DFT results

At the r2SCAN+rVV10 level, orthorhombic Ba3PtSe2 in Immm shows a minimum Ba–Pt interatomic distance of 3.21 Å and a minimum Ba–Se interatomic distance of 3.27 Å.